Calculated properties

| compound | theory | minimum atom–atom distance between film and substrate [Å] | potential step due to the interface dipole [eV] |
|---|---|---|---|
| TiTe₂(0001)/CuAlS₂(101) stack | r2SCAN+rVV10 | 2.61 | -0.351 |